We ran PBEsol on TiNb2Si6 (space group C222, orthorhombic) and found that its unit-cell volume (Z = 2) is 255.5 Å³. When aluminum vanadate (space group R-3, rhombohedral) is calculated with r2SCAN+rVV10, the unit-cell volume (hexagonal axes, Z = 6) is 421.9 Å³ and the volume per atom is 11.72 Å³. We ran r2SCAN on nickel monoboride (space group I41/amd, tetragonal) and found that its unit-cell volume is 126.6 Å³ and its number of formula units Z is 8. When GaScAlN3 (space group I4mm) is calculated with PBE, the unit-cell volume is 120.7 Å³ and the number of formula units Z is 2. When NiFe (space group Pm-3m, cubic) is calculated with LDA, the unit-cell volume is 21.48 Å³ and the number of formula units Z is 1. We ran GAM on ZnSbS (space group Pmn21, orthorhombic) and found that its unit-cell volume (Z = 2) is 169.0 Å³. When LaAuRuO4 (space group Pmc21) is calculated with r2SCAN, the unit-cell volume (70 atoms) is 963.2 Å³ and the volume per atom is 13.76 Å³. When SrAgCoAs2 (space group P4/nmm, tetragonal) is calculated with PET-OMat-S (machine-learned potential), the unit-cell volume (10 atoms) is 193.9 Å³. When Ge2Si5C (space group Pm, monoclinic) is calculated with PET-MAD-S 1.6 (machine-learned potential), the unit-cell volume is 143.7 Å³, the number of atoms in the cell is 8 and the volume per atom is 17.97 Å³. We ran r2SCAN+U on CuRu2O6 (space group Immm, orthorhombic) and found that its unit-cell volume (Z = 4) is 393.1 Å³. We ran r2SCAN on Zn3Ga12Al (space group P-1) and found that its unit-cell volume is 279.7 Å³ and its number of formula units Z is 1. We ran HSE06 on Pb3CdSn2S6 (space group Amm2) and found that its unit-cell volume (Z = 2) is 607.0 Å³ and its volume per atom is 25.29 Å³.